| Compound | Symmetry | Method | Strongest Raman line [cm-1] | Strongest Raman line percent of area | Strongest Raman line efficiency [×10⁻⁹ per cm per sr] | Total Raman efficiency [×10⁻⁹ per cm per sr] | Mean electronic permittivity | experiment |
|---|---|---|---|---|---|---|---|---|
| ZnCaSrP<sub>2</sub> | Cmc2<sub>1</sub>, #36 | r2SCAN | 68 | 31 | 1900 | 6200 | 8.16 | - |
| Al<sub>4</sub>Y<sub>4</sub>O<sub>11</sub> | P1, #1 | r2SCAN | 414 | 7 | 81 | 1100 | 4.64 | - |
| defect chalcopyrite Ga<sub>2</sub>ZnSe<sub>4</sub> | I-4, #82 | r2SCAN | 142 | 55 | 2400 | 4400 | 6.73 | - |
| CdS | P6<sub>3</sub>mc, #186 | r2SCAN+rVV10 and r2SCAN | 243 | 42 | 65 | 160 | 5.44 | CdS (wurtzite, P63mc): electronic permittivity 5.32 (298 K) |
| In2AlAs3 | I-4m2 | r2SCAN+rVV10 and r2SCAN | 78 | 22 | 1500 | 6700 | 10.56 | - |
| ErNa<sub>3</sub>Cl<sub>6</sub> | P2<sub>1</sub>/c, #14 | r2SCAN+rVV10 and r2SCAN | 281 | 17 | 18 | 110 | 2.69 | - |
| HgRb<sub>6</sub>Se<sub>4</sub> | P6<sub>3</sub>mc, #186 | r2SCAN+rVV10 and r2SCAN | 78 | 28 | 200 | 720 | 3.89 | - |
| SbP<sub>3</sub>O<sub>9</sub> | Cc, #9 | r2SCAN | 663 | 8 | 28 | 370 | 2.71 | - |
| B3 AlP | - | r2SCAN | 439 | 100 | 210 | 210 | 7.33 | electronic permittivity 7.6 (cubic) |